crystal, space group, system, functional, result
C8H4O4Sn, C2, -, r²SCAN+rVV10 and r²SCAN, electron polaron coupling constant α 4.30; polaron binding energy for electrons 148 meV; hole polaron coupling constant (Froehlich alpha) 7.93; effective longitudinal optical phonon frequency 32 meV
tetragonal AgAl, "P4/nmm, No. 129", "(100) facet, 8.6 Å thin film", r2SCAN meta-GGA, average distance from each atom to its closest neighbor 2.754 Å; film thickness measured between the outermost atomic centers 7.008 Å; shortest interatomic distance d_min 2.711 Å
orthorhombic MgZrPt, "Pnma, No. 62", -, r2SCAN meta-GGA, ΔH_f -0.83 eV atom⁻¹
orthorhombic Rb6Au2Se, "Immm, No. 71", (011) facet, r²SCAN+rVV10, surface energy γ 0.24 J/m²